IrGe in P6_3/mmc
functional: DFT-LDA
electronic density of states near the Fermi level (within about 0.4 eV): 0.360 states/eV per atom

TiTa6Mo2 in C2/m
functional: DFT (r2SCAN)
ωp: 5.16 eV
RMS Fermi velocity: 4.26 ×10⁵ m/s
product of resistivity and mean free path: 8.23 ×10⁻¹⁶ Ω m²
ħω_p,min: 3.80 eV
plasma frequency along the direction where it is highest: 6.85 eV
ρ0λ along the best axis: 4.75 ×10⁻¹⁶ Ω m²

yttrium sesquitelluride (Y2Te3) in P2/m
functional: rev-vdW-DF2
average volume per atom: 34 Å3/atom

LuSi on top of Si (001)
functional: DFT (r2SCAN)
interfacial energy: 1.15 J/m²

YSn in Cmcm
functional: DFT (r2SCAN)
modulus of rigidity: 37.4 GPa
tensile modulus: 95.3 GPa
lateral contraction ratio ν: 0.27
calculated density: 6.26 g cm⁻³
hydrostatic bulk modulus: 69.7 GPa
A^U: 1.9

SbP5 in Cm
functional: r2SCAN+rVV10 shifted to the HSE06 gap
theoretical optical absorption onset relative to Eg: 0.32 eV
photon energy hν at the 10 per micron onset of direct absorption: 1.67 eV
direct absorption coefficient at 589 nm: 17 per μm
ideal PCE at 0.5 μm absorber thickness (direct transitions only): 23.4 %

Ag2MgCl5 in C2/m
functional: r2SCAN+rVV10
enthalpy of formation: -1.2 eV atom⁻¹

YAg8Ga7O16 in P1
functional: r2SCANh
total magnetic moment per atom: 0.0 Bohr magnetons per atom

Bi2PdHfO6 in P2_1/c
functional: DFT (r2SCAN)
theoretical min. direct gap: 1.05 eV

monoclinic zirconium oxide, point defect Fe_{i}
functional: r2SCAN with HSE06 band edges
remark: further charges may be stable
number of unpaired electrons per defect of charge +4: 4
number of unpaired electrons per defect of charge +3: 3
number of unpaired electrons per defect of charge 0: 2
number of unpaired electrons per defect of charge -1: 1
number of unpaired electrons per defect of charge -2: 0.00

PdAuSb4 in P21/c
functional: DFT (r2SCAN)
density of states at the Fermi level: 0.45 per eV per atom

HfZn in P4/nmm
functional: DFT (PBEsol)
average volume per atom: 18 Å3/atom

Cd2SbTe in P-6m2
functional: r2SCAN+rVV10
calculated density: 7.24 g cm⁻³
energy relative to competing phases: 198 meV/atom
atomisation energy per atom: 2.09 eV atom⁻¹
density of states at the Fermi energy: 0.32 per eV per atom

α-tetrathiafulvalene (C6H4S4) in P2_1/c, P = 1.5 GPa
functional: r2SCAN+D3(BJ)
remark: doubtful
electron effective mass m*: 1.17 m0

AcCuTeO6 in P312, (11-20) surface, 10.4 Å film
functional: BEEF-vdW
maximum spin magnetic moment on a single atom: 0.866 Bohr magnetons

LiPb2B5O10 in P2_1/m
functional: DFT (r2SCAN)
r2SCAN gap without SOC: 3.86 eV

ZrGeMoO6 in P42nm
functional: r2SCAN+U
energy separation to the next valence band of the same spin: 0.00 eV

Y2MnCo3Ge4 in P-4m2
functional: DFT (r2SCAN)
main component Vzz of the EFG tensor at Y: 2.69 ×10²¹ V/m²
quadrupole asymmetry parameter for yttrium: 0.20
main component Vzz of the EFG tensor at Mn: 0.33 ×10²¹ V/m²
quadrupole asymmetry parameter for manganese: 0.00
Mn quadrupolar coupling magnitude: 2.62 MHz
highest nuclear quadrupole resonance frequency of manganese: 0.786 MHz

magnesium telluride (MgTe) in F-43m, p-type transport
functional: PBEsol on HSE06 bands + SOC
total DOS mass md* at T = 300 K: 1.5 m0
effective DOS N_eff (T = 300 K): 4.4 ×10¹⁹ per cm³
modelled thermopower at 300 K for a carrier density of 1 × 10¹⁸ cm⁻³: 490 μV K⁻¹
modelled peak thermoelectric power factor at 300 K: 6.9 μW/(cm K²)
high-frequency dielectric constant ε∞: 4.90
total dielectric constant (electronic + ionic): 7.3

InAsS3 in Pnma, point defect H_{i}
functional: hybrid DFT (HSE06)
remark: further charges may be stable
(+/−) charge transition level above the VBM: 1.58 eV
(+/−) charge transition level below the CBM: 0.08 eV

kagome Fe3Sn2
functional: r2SCAN+rVV10, corrected for spin-orbit coupling
enthalpy of formation: 0.0 eV atom⁻¹

Na2PbTcF8 in P2/m
functional: DFT (r2SCAN)
hole effective mass at 3 degrees from the crystallographic a direction: 3.5 m0
hole effective mass along the b axis: 5.2 m0
hole mass 3° off the ab-plane normal: 43 m0

Mn3Cr3Te2O16 in P1
functional: r2SCAN+U
total magnetic moment per atom: 0.8 Bohr magnetons per atom

NbFe4Pt5 in P4/mmm
functional: DFT (r2SCAN)
maximum ρλ over the transport axes: 37.7 ×10⁻¹⁶ Ω m²